First-principles data

Rh6CuNiAl4 (I4/mmm), -2.25% biaxial strain in the (100) plane / PBEsol+DMFT / largest lasting moment of a d shell in the paramagnet 0.741 μB / largest instantaneous moment of a d shell 1.146 μB